InTaMg$_{2}$ [P4/mmm]; SOGGA11; bulk modulus 71 GPa
Ni$_{3}$MgH$_{6}$ [R3]; r2SCAN; formation energy -0.10 eV/atom